We ran PBEsol with spin–orbit coupling on Sc3Sb2Te in Immm and found that its total e–ph coupling constant is 0.21, its proportion of the total e-ph coupling strength λ carried by the three lowest-lying branches is 18 %, its T_c is 0.00 K, its T_c (anisotropic) is 0.00 K, its renormalized Sommerfeld coefficient γ_0(1 + λ_ep) is 6.3 mJ/(K² mol of formula units) and its D(E_F) including both spins is 0.37 per eV per atom. When FeCo4 in I4/m is calculated with DFT (PBEsol), the λ_ep (minority spin) is 1.17 and the electron–phonon transport coupling constant λ_tr for minority-spin carriers is 1.13. We ran DFT (PBEsol) on Mn3Pd5 in Cmmm and found that its λ_ep (minority spin) is 0.20 and its electron–phonon transport coupling constant λ_tr for minority-spin carriers is 0.21. We ran DFT (r2SCAN) on tantalum aluminum carbide (Ta5Al3C) in P6_3/mcm and found that its total e–ph coupling constant is 0.37, its proportion of the total e-ph coupling strength λ carried by the three lowest-lying branches is 14 %, its T_c is 0.15 K, its T_c (anisotropic) is 0.19 K, its McMillan T_c is 0.16 K and its Tc (Allen-Dynes) is 0.17 K. We ran PBEsol with spin–orbit coupling on BaAuAl2 intermetallic in Cmcm and found that its total e–ph coupling constant is 0.38, its proportion of the total e-ph coupling strength λ carried by the three lowest-lying branches is 17 %, its T_c is 0.16 K, its T_c (anisotropic) is 0.19 K, its McMillan T_c is 0.20 K and its Tc (Allen-Dynes) is 0.20 K. We ran DFT (r2SCAN) on LaZr2Pd9 intermetallic in P4/mmm and found that its total e–ph coupling constant is 0.06, its proportion of the total e-ph coupling strength λ carried by the three lowest-lying branches is 13 %, its T_c is 0.00 K, its T_c (anisotropic) is 0.00 K, its renormalized Sommerfeld coefficient γ_0(1 + λ_ep) is 3.5 mJ/(K² mol of formula units) and its D(E_F) including both spins is 0.12 per eV per atom. We ran PBEsol with spin–orbit coupling on SrAu3In3 intermetallic in Pmmn and found that its total e–ph coupling constant is 0.41, its proportion of the total e-ph coupling strength λ carried by the three lowest-lying branches is 19 %, its T_c is 0.16 K, its T_c (anisotropic) is 0.17 K, its McMillan T_c is 0.20 K and its Tc (Allen-Dynes) is 0.20 K. We ran DFT (r2SCAN) on L12 ScIn3 and found that its total e–ph coupling constant is 0.56, its proportion of the total e-ph coupling strength λ carried by the three lowest-lying branches is 28 %, its T_c is 1.5 K, its T_c (anisotropic) is 1.7 K, its McMillan T_c is 1.7 K and its Tc (Allen-Dynes) is 1.8 K.